First-principles data

AgLaSe2 (space group R-3m) was studied in DFT-PBEsol (remark: doubtful), where its hole effective mass (harmonic mean over directions) equals 0.433 m0.
Within PBEsol+D3, indium gallium sulfide (InGaS3) (space group Cmc21, orthorhombic) (+2.4% biaxial strain in the (010) plane, other dimensions held) is found to have a hole effective mass (harmonic mean over directions) of 0.848 m0.
lithium indium selenide (LiInSe2) (space group P-4m2, tetragonal) was studied in DFT-r2SCAN, where its hole effective mass (harmonic mean over directions) equals 0.488 m0.
KCaP (space group P-62m) was studied in optB88-vdW, where its hole effective mass (harmonic mean over directions) equals 0.801 m0.
Within PBEsol+D3, BaSrTl2I6 (space group R3) (+1.5% uniaxial strain along [0001]) (remark: doubtful: it relaxed to a cell whose proportions differ from the given one's by over 8%) is found to have a hole effective mass (harmonic mean over directions) of 1.139 m0, a strain energy of 0.068 meV/atom and an axial stress under uniaxial loading (tensile positive) of 0.044 GPa.
Within r2SCAN+rVV10, C16H4F6P2O2 (space group P-1, triclinic) (remark: doubtful) is found to have a hole effective mass (harmonic mean over directions) of 2.402 m0.
barium strontium magnesium sulfide (Ba2SrMgS4) (space group Cmmm, orthorhombic) was studied in DFT-PBEsol (remark: doubtful), where its hole effective mass (harmonic mean over directions) equals 0.609 m0.
Within DFT-r2SCAN, beryllium mercury sulfide (BeHg2S3) (space group Imm2, orthorhombic) is found to have a hole effective mass (harmonic mean over directions) of 0.302 m0.
Within HLE16, Sc2TaNbN4O2 (space group Pm) is found to have a hole effective mass (harmonic mean over directions) of 1.262 m0.
Within rev-vdW-DF2, N (space group Cmcm, orthorhombic) (at 1.5 GPa) is found to have a hole effective mass (harmonic mean over directions) of 3.978 m0.
Be1 Cd5 S5 Se1 (space group Cm, monoclinic) was studied in GLLB-SC, where its hole effective mass (harmonic mean over directions) equals 0.525 m0.
Within HSE06+D3(BJ), Al1 In1 S2 Te1 (space group Cm, monoclinic) (remark: doubtful) is found to have a hole effective mass (harmonic mean over directions) of 0.458 m0.
Within DFT-HSE06, brownmillerite-type Ca2Al2O5 (at 2 GPa) (remark: doubtful) is found to have a hole effective mass (harmonic mean over directions) of 1.228 m0.
calcium silver sulfide (CaAg2S2) (space group P-3m1, trigonal) was studied in DFT (LDA), where its hole effective mass (harmonic mean over directions) equals 0.345 m0, its polycrystalline shear modulus in the Voigt-Reuss-Hill approximation equals 32.23 GPa, its Hill Young's modulus EH equals 85.19 GPa, its C11 equals 126.5 GPa and its C12 equals 62.47 GPa.
Within MGGAC, As1 B2 P1 (space group P-4m2, tetragonal) (3 + 3 superlattice) is found to have a hole effective mass (harmonic mean over directions) of 0.273 m0 and a median optical transition energy E_med of 6.769 eV.
Ge1 Li2 S1 Se3 Sn1 (space group Cm, monoclinic) was studied in DFT-r2SCAN, where its hole effective mass (harmonic mean over directions) equals 0.536 m0 and its maximum phonon frequency at Γ (simulation cell) equals 357.3 cm-1.
Ba1 Br1 Te1 (space group Immm, orthorhombic) was studied in DFT-PBEsol (remark: doubtful), where its hole effective mass (harmonic mean over directions) equals 0.913 m0.
C14H12N2S4 (space group P-1, triclinic) (at 2 GPa) was studied in DFT (LDA), where its hole effective mass (harmonic mean over directions) equals 3.280 m0.
Within WC, strontium zinc cadmium fluoride (SrZnCdF6) (space group P312, trigonal) (remark: doubtful) is found to have a hole effective mass (harmonic mean over directions) of 4.243 m0.
Within AM05, tantalum iridium germanide (TaIrGe) (space group F-43m, cubic) is found to have a hole effective mass (harmonic mean over directions) of 0.661 m0.
lithium niobium oxide (Li7NbO6) (space group R3, rhombohedral) was studied in DFT-PBEsol, where its hole effective mass (harmonic mean over directions) equals 1.204 m0.
Within DFT-PBEsol, Hg1 S1 Se1 Zn1 (space group R3m, rhombohedral) (remark: doubtful: the gap is so narrow that the bands may be inverted) is found to have a hole effective mass (harmonic mean over directions) of 0.078 m0.
Within DFT-PBEsol, Ga2 S1 Se2 (space group Imm2, orthorhombic) (remark: doubtful) is found to have a hole effective mass (harmonic mean over directions) of 1.012 m0.
Within MS2, beryllium copper gallium telluride (Be2CuGaTe4) (space group I-42m, tetragonal) is found to have a hole effective mass (harmonic mean over directions) of 0.275 m0.
C8H6N2O2Se4 (space group P-1, triclinic) was studied in rev-vdW-DF2, where its hole effective mass (harmonic mean over directions) equals 0.475 m0.
In2 Mg1 O6 Si1 (space group R-3, rhombohedral) (on the lattice of MgY2SiO6) was studied in r2SCAN+rVV10, where its hole effective mass (harmonic mean over directions) equals 2.252 m0.
Within DFT-PBEsol, magnesium cadmium sulfide (MgCd6S7) (space group R3m, rhombohedral) is found to have a hole effective mass (harmonic mean over directions) of 0.390 m0.
Ba2AlTaO6 (space group P4/mmm) was studied in HISS (remark: doubtful), where its hole effective mass (harmonic mean over directions) equals 1.426 m0.
Al2 As1 Cu1 Te2 (space group I-4m2, tetragonal) was studied in DFT-PBEsol, where its hole effective mass (harmonic mean over directions) equals 0.236 m0, its polycrystalline shear modulus in the Voigt-Reuss-Hill approximation equals 28.87 GPa, its Hill Young's modulus EH equals 75.06 GPa, its C11 equals 108.1 GPa and its C12 equals 30.68 GPa.
Within optB88-vdW, α-tetrathiafulvalene (C6H4S4) (space group P21/c) (at 1.5 GPa) is found to have a hole effective mass (harmonic mean over directions) of 1.820 m0.
zinc hafnium oxide (ZnHfO3) (space group R-3, rhombohedral) was studied in DFT-PBEsol (remark: doubtful), where its hole effective mass (harmonic mean over directions) equals 1.606 m0.
Within DFT-PBEsol, Cl4 I2 Rb2 Sn1 (space group I4/mmm, tetragonal) is found to have a hole effective mass (harmonic mean over directions) of 1.049 m0 and a median optical transition energy E_med of 7.225 eV.